Within r²SCAN+rVV10, CmAt3 in R-3 is found to have a net moment of 0.00 μB per formula unit.